At the DFT (r2SCAN) level, Lu2O3 (space group Ia-3) shows a mean CLTE (100 K) of 2.2 ppm/°C, a mean CLTE (200 K) of 4.8 ppm/°C, a mean CLTE (300 K) of 6.2 ppm/°C, a mean CLTE (400 K) of 6.8 ppm/°C, a mean CLTE (500 K) of 7.2 ppm/°C and a mean CLTE (700 K) of 7.5 ppm/°C. Experiment gives it a linear thermal expansion coefficient of 6.8 10⁻⁶/K (ceramic, approximate).

According to optPBE-vdW, rhombohedral GaRe2C (space group R3m) has an electronic density of states near the Fermi level (within about 0.2 eV) of 0.821 states/eV per atom and a mean Fermi velocity ⟨v_F⟩ of 3.398 10⁵ m/s.

At the DFT (r2SCAN) level, the (010) surface of ThRu2Ga2 (space group Fddd) shows a surface energy γ of 1.48 J/m^2.

According to r2SCAN+rVV10, monoclinic EuCaI4 (space group P2/m) has an avg. Bader vol. (Ca) of 14.7 Å3, an avg. Bader vol. (Eu) of 22.0 Å3 and an avg. Bader vol. (I) of 53.1 Å3.

At the DFT (r2SCAN) level, the (100) surface of LaAgTiO4 (space group P4/nmm) (ending in LaAgTiO4 over LaAgTiO4) shows a calculated surface gap of 1.79 eV.

At the r2SCAN with HSE06 band edges level, the GaN(10-10)/NiSi interface (remark: this method failed its lab check) shows an n-type Schottky barrier height of 0.15 eV and a p-type Schottky barrier height of 3.00 eV.

At the DFT (r2SCAN) level, hexagonal AlSc3O (space group P63/mmc) shows an interband contribution to ε_2 at 3 eV of 11 and an interband contribution to ε_2 at 5 eV of 6.5.

According to PBEsol+DMFT, a Pt dopant on a Rh site (site 2 of 3) in tetragonal Rh5FeMg4 (space group P4/mmm) (with 10% platinum) has a largest lasting magnetic moment of any d shell in the paramagnetic regime of 2.903 Bohr magnetons and an instantaneous d-shell moment (maximum over sites) of 3.048 Bohr magnetons.